Q: What does r2SCAN+rVV10 give for orthorhombic RuSn7Cd8Cu16Te16S16 (Fmm2)?
A: The net magnetization is 0.0 Bohr magnetons per atom.

Task: estimate the DFT-r2SCAN result for monoclinic PbK2F4 (P2_1/c).
Answer: net magnetization 0.0 Bohr magnetons per atom

Task: estimate the DFT-r2SCAN result for orthorhombic AlRh4Mn3 (Pmmm).
Answer: net magnetization 0.0 Bohr magnetons per atom

Q: What does DFT-r2SCAN give for tetragonal Sc4AsS3 (I4/mmm)?
A: The net magnetization is 0.0 Bohr magnetons per atom.